Simulation summary

crystal & space group & system & functional & remark & result \\
\hline
Ba1 Ge6 N8 & Imm2 & hole transport & r2SCAN with spin–orbit coupling & - & thermoelectric power at 300 K and a carrier density of 1e+18 cm⁻³ 677 uV/K; thermoelectric power at 300 K and a carrier density of 1e+19 cm⁻³ 479 uV/K; thermoelectric power at 300 K and a carrier density of 1e+20 cm⁻³ 286 uV/K; thermoelectric power at 300 K and a carrier density of 1e+21 cm⁻³ 120 uV/K \\
BaCu2SnSeS3 & P1 & holes & HSE06 with spin–orbit coupling & - & thermoelectric power at 300 K and a carrier density of 1e+18 cm⁻³ 510 uV/K; thermoelectric power at 300 K and a carrier density of 1e+19 cm⁻³ 316 uV/K; thermoelectric power at 300 K and a carrier density of 1e+20 cm⁻³ 151 uV/K; thermoelectric power at 300 K and a carrier density of 1e+21 cm⁻³ 76 uV/K \\
Al4 O8 Si1 & C2/m & hole transport & r2SCAN with spin–orbit coupling & The holes are so heavy that they may hop rather than move in bands, which the calculation assumes & thermoelectric power at 300 K and a carrier density of 1e+18 cm⁻³ 711 uV/K; thermoelectric power at 300 K and a carrier density of 1e+19 cm⁻³ 512 uV/K; thermoelectric power at 300 K and a carrier density of 1e+20 cm⁻³ 315 uV/K; thermoelectric power at 300 K and a carrier density of 1e+21 cm⁻³ 124 uV/K \\
F15 La1 Zr3 & R3m & hole transport & HSE06 with spin–orbit coupling & The holes are so heavy that they may hop rather than move in bands, which the calculation assumes & thermoelectric power at 300 K and a carrier density of 1e+18 cm⁻³ 757 uV/K; thermoelectric power at 300 K and a carrier density of 1e+19 cm⁻³ 559 uV/K; thermoelectric power at 300 K and a carrier density of 1e+20 cm⁻³ 360 uV/K; thermoelectric power at 300 K and a carrier density of 1e+21 cm⁻³ 158 uV/K \\
Be1 Sb2 Si1 & I-42d & electrons in the conduction band & r2SCAN with spin–orbit coupling & The undoped crystal's own electrons and holes change the coefficient by 10 μV/K or more up to 10¹⁸ per cm³ at 600 K and up to 10¹⁹ at 900 K, and the second set's often at heavier doping and lower temperature too. Those values, of which some even have their sign reversed, hang on the gap, and on giving electrons and holes the same relaxation time. r2SCAN usually makes a gap too narrow. HSE06 gives these bands a gap of 0.73 eV & thermoelectric power at 300 K and a carrier density of 1e+18 cm⁻³ -419 uV/K; thermoelectric power at 300 K and a carrier density of 1e+19 cm⁻³ -229 uV/K; thermoelectric power at 300 K and a carrier density of 1e+20 cm⁻³ -88 uV/K; thermoelectric power at 300 K and a carrier density of 1e+21 cm⁻³ -33 uV/K \\
Sb2Te5 & C2/m & electrons & r2SCAN with spin–orbit coupling & The undoped crystal's own electrons and holes change the coefficient by 10 μV/K or more up to 10¹⁹ per cm³ at 600 K and up to 10¹⁹ at 900 K, and the second set's often at heavier doping and lower temperature too. Those values hang on the gap, and on giving electrons and holes the same relaxation time. r2SCAN usually makes a gap too narrow. HSE06 gives these bands a gap of 0.49 eV & thermoelectric power at 300 K and a carrier density of 1e+18 cm⁻³ -361 uV/K; thermoelectric power at 300 K and a carrier density of 1e+19 cm⁻³ -177 uV/K; thermoelectric power at 300 K and a carrier density of 1e+20 cm⁻³ -60 uV/K \\
O1 S2 Y2 & P2$_1$/c & hole transport & r2SCAN with spin–orbit coupling & - & thermoelectric power at 300 K and a carrier density of 1e+18 cm⁻³ 542 uV/K; thermoelectric power at 300 K and a carrier density of 1e+19 cm⁻³ 347 uV/K; thermoelectric power at 300 K and a carrier density of 1e+20 cm⁻³ 174 uV/K; thermoelectric power at 300 K and a carrier density of 1e+21 cm⁻³ 61 uV/K \\
Ca1 O11 P2 Ta2 & C2/c & hole transport & HSE06 with spin–orbit coupling & - & thermoelectric power at 300 K and a carrier density of 1e+18 cm⁻³ 638 uV/K; thermoelectric power at 300 K and a carrier density of 1e+19 cm⁻³ 440 uV/K; thermoelectric power at 300 K and a carrier density of 1e+20 cm⁻³ 245 uV/K; thermoelectric power at 300 K and a carrier density of 1e+21 cm⁻³ 70 uV/K \\